Simulation summary

MACE-MPA-0 (machine-learned potential) predicts that intermetallic Ru2PtAgAl (space group I4mm) has a unit cell volume of 148.2 Å³ and a number of formula units Z of 2.

SCAN gives intermetallic ZrPd3 (space group Pm-3m) a conventional cell volume of 63.22 Å³ and a number of formula units Z of 1.

MACE-MPA-0 (machine-learned potential) predicts that intermetallic Cd7Pb (space group P4/mmm) has a cell volume V of 194.0 Å³ and a number of formula units Z of 1.

SevenNet-l3i5 (machine-learned potential) gives Ge5Se3Sn2Te4 (space group Cm) a unit cell volume (28 atoms) of 797.3 Å³.

PBE+D3(BJ) gives Zn2SSe (space group P-4m2) a conventional cell volume of 83.88 Å³ and a number of formula units Z of 1.

GGA-PBEsol gives ordered ScTa0.5Nb0.5O4 (space group Cm) a unit-cell volume of 326.8 Å³, a number of atoms in the cell of 24 and a volume per atom of 13.62 Å³.

vdW-DF-C09 gives B2 AgSc a unit cell volume (2 atoms) of 38.40 Å³.

r²SCAN gives MgSnO2 (magnesium tin oxide) (space group Ama2) a volume of the unit cell (Z = 8) of 550.7 Å³ and a volume per atom of 17.21 Å³.